Computed values

Calculations on C2InMn4Sn (space group P-6m2) with DFT-r2SCAN (remark: metallic, and in good metals electrons carry most of the heat) yield a bulk-to-shear modulus ratio of 1.80, a speed of sound (longitudinal) of 5.06 km s⁻¹, a transverse wave speed c_T of 2.86 km s⁻¹, an average sound velocity of 3.18 km s⁻¹, a Debye temperature of 400 K and a glass limit of κ_lat of 1.1 W/(m K).
With DFT-r2SCAN, we obtain for a (111) slab of Cu13Li3 (space group Amm2) an adsorption energy of intact H2O (r²SCAN) of -0.86 eV.
With DFT-r2SCAN, we obtain for Sc4NS3 (space group Cmmm) a real dielectric function ε_1(633 nm) of -3.6 and an Im(ε) at 633 nm of 5.5.
With DFT-r2SCAN, we obtain for CdHg3STe3 (space group Amm2) a bulk modulus B of 43 GPa.
Calculations on O12P4Sb (space group C2/c) with DFT-r2SCAN yield an electric field gradient V_zz at Sb of 2.55 ×10²¹ V/m², a quadrupole asymmetry parameter for antimony of 0.89, a magnitude of C_Q(Sb) of 33.4 MHz and a highest NQR transition frequency for Sb of 9.01 MHz.
With r2SCAN+U, we obtain for ferric fluoride (space group Fd-3m) an average on-site force constant of Fe of 330 N/m and an average on-site force constant of F of 129 N/m.
With r2SCAN+U+rVV10, we obtain for CaI6Li2Mn (space group R3) an E(VB) − E(VB−1) in the spin channel of the valence-band maximum of 0.00 eV.
Calculations on C15 Fe2Y (space group Fd-3m) with DFT-r2SCAN yield a phonon free energy F_ph(50 K) of 29 meV per atom, a phonon free energy F_ph(100 K) of 25 meV per atom, a phonon free energy F_ph(200 K) of 7 meV per atom, a phonon free energy F_ph(298 K) of -23 meV per atom, a phonon free energy F_ph(600 K) of -158 meV per atom and a phonon free energy F_ph(1000 K) of -396 meV per atom.
With DFT-r2SCAN, we obtain for MgZn2-type KNa2 an average Bader volume of K of 35.1 Å^3 and an average Bader volume of Na of 46.4 Å^3.
Calculations on Pnma Ca2Ge(100) on P-3m1 CaMg2As2(0001) with r2SCAN+rVV10 with HSE06 band edges yield a VBM of Ca2Ge relative to CaMg2As2 of 1.22 eV and a CBM of Ca2Ge relative to CaMg2As2 of 0.0734 eV.
With DFT-r2SCAN, we obtain for Ti5Mn7 (space group P-3m1) a D_calc of 6.02 g/cm^3, a cohesive energy of 3.93 eV per atom and a density of states at the Fermi level of 0.65 per eV per atom.
With DFT-r2SCAN, we obtain for MgFe6Ga6 (space group Immm) a ħω_p of 2.80 eV, a Fermi velocity v_F (rms) of 3.32 ×10⁵ m/s, an electrical resistivity times electron MFP of 22.3 ×10⁻¹⁶ Ω m², a minimum plasma frequency of 2.31 eV, a max. plasma freq. of 3.49 eV and a ρλ along the most favorable axis of 16.4 ×10⁻¹⁶ Ω m².
With DFT-r2SCAN, we obtain for CoIn3Ti12 (space group P4/mmm) an electric field gradient V_zz at Co of 4.19 ×10²¹ V/m², a quadrupole asymmetry parameter for cobalt of 0.00, a magnitude of C_Q(Co) of 42.5 MHz and a highest NQR transition frequency for Co of 9.11 MHz.
With DFT-HSE06, we obtain for the Mo_As defect in titanium pyroarsenate (space group C2/c) a charge-state transition level (0/+1) referenced to the VBM of 3.71 eV, a charge-state transition level (0/+1) under the CBM of 0.87 eV, a charge-state transition level (-3/-2) referenced to the VBM of 4.45 eV and a charge-state transition level (-3/-2) under the CBM of 0.13 eV.
Calculations on Ni3PtSi4 (space group Pmm2) with DFT-r2SCAN yield an average Bader volume of Ni of 11.7 Å^3, an average Bader volume of Pt of 19.0 Å^3 and an average Bader volume of Si of 10.9 Å^3.
Calculations on Lu2Ru3Si5 (space group P4/mnc) with DFT-r2SCAN yield a real dielectric function ε_1(633 nm) of 14 and an Im(ε) at 633 nm of 18.
With DFT-r2SCAN, we obtain for ordered Ba0.75Sr0.25F2 (space group I4/mmm) a convex hull distance ΔE_hull of 10 meV per atom, a cohesive energy of 5.43 eV per atom and a D_calc of 4.78 g/cm^3.
With DFT-r2SCAN, we obtain for caesium peroxide (space group Cmce) (under uniaxial strain of +0.75% in the [010] direction) a min. optical phonon freq. at Γ (imag. as negative) of 35.71 cm⁻¹, an average electronic part of the relative permittivity of 3.027 and a direction-averaged n(0) of 1.740.
With WC, we obtain for PdPt2RhSc4 (space group R-3m) a DOS near E_F (about ±0.2 eV) of 0.603 states/eV per atom.
With DFT-r2SCAN, we obtain for AsCl2Pr3S5 (space group Cc) an average on-site force constant of Pr of 121 N/m, an average on-site force constant of As of 191 N/m, an average on-site force constant of S of 114 N/m and an average on-site force constant of Cl of 51 N/m.
Calculations on Ge2KZn2 (space group I4/mmm) with DFT-r2SCAN yield an interband imaginary permittivity ε″ at 3 eV of 21 and an interband imaginary permittivity ε″ at 5 eV of 8.5.
With DFT-r2SCAN, we obtain for Au3Zn2 (space group Fdd2) an average interband contribution to Im(ε) in the 800–2500 nm range of 38.
With DFT-r2SCAN, we obtain for ScSe2 (space group C2/m) a phonon free energy F_ph(50 K) of 30 meV per atom, a phonon free energy F_ph(100 K) of 26 meV per atom, a phonon free energy F_ph(200 K) of 6 meV per atom, a phonon free energy F_ph(298 K) of -24 meV per atom, a phonon free energy F_ph(600 K) of -160 meV per atom and a phonon free energy F_ph(1000 K) of -400 meV per atom.
With DFT-PBEsol, we obtain for GeLiZn (space group P6_3/mmc) a min. optical phonon freq. at Γ (imag. as negative) of -48.49 cm⁻¹.
Calculations on CuSbSe2 (space group R3m) with r2SCAN+rVV10 yield a ρλ product along the least favorable axis of 83.7 ×10⁻¹⁶ Ω m².
With r2SCAN+rVV10, we obtain for magnesium diiodide (space group R-3m) a convex hull distance ΔE_hull of 0.0 meV per atom, a cohesive energy of 2.80 eV per atom, a D_calc of 4.48 g/cm^3 and a formation energy with SOC of -1.204 eV per atom. When MgI2 (C6, P-3m1) is measured, the density is 4.48 g/cm³. When MgI2 (P-3m1) is measured, the cohesive energy is 180 kcal/mol and the formation enthalpy is -359.8 kJ/mol (298 K).
With DFT-r2SCAN, we obtain for B19 titanium nickelide a DOS near E_F (about ±0.2 eV) of 0.902 states/eV per atom and a mean magnitude of the group velocity on the Fermi surface of 2.891 10⁵ m/s.
With DFT-r2SCAN, we obtain for CoFeHf2 (space group P4/mmm) a Bader partial charge averaged over Hf sites of 1.33 e, a Bader partial charge averaged over Fe sites of -1.32 e and a Bader partial charge averaged over Co sites of -1.33 e.
Calculations on ordered In0.5Ga0.5Sb (space group C2/m) (start: HSE06) with G0W0 from HSE06 with spin-orbit coupling yield a classification margin from one-shot GW of 0.28 eV, a signed inversion gap at the G0W0 level (negative when bands are inverted) of -0.28 eV and a persistent inversion energy in the single-shot GW approximation of -0.28 eV.
With DFT-r2SCAN, we obtain for Pt9Sc2Zr (space group P4/mmm) a mean atomic volume of 15.9 Å³ per atom.
With r2SCAN+rVV10, we obtain for C18H16Ge (space group C2/c) a convex hull distance ΔE_hull of 250 meV per atom, a cohesive energy of 5.05 eV per atom and a D_calc of 1.41 g/cm^3.
Calculations on CdBr2 on MoS2 with r2SCAN+rVV10 with HSE06 band edges yield a CBM of CdBr2 relative to MoS2 of 0.644 eV.